cubic CdS(100) deposited on orthorhombic As2O5(100) was studied in r2SCAN+rVV10, where its shortest distance across equals 1.67 Å.

Within r2SCAN+rVV10, Fm-3m LaMg3(100) on P2/c ZnWO4(110) is found to have a shortest distance across of 1.97 Å and an interface dipole of -2.58 eV.